Computed values

When ThNi2Si [Pmma] is calculated with r²SCAN, the density is 9.37 g/cm³, the cohesive energy is 5.62 eV/atom and the states at Fermi level is 0.631 per eV per atom.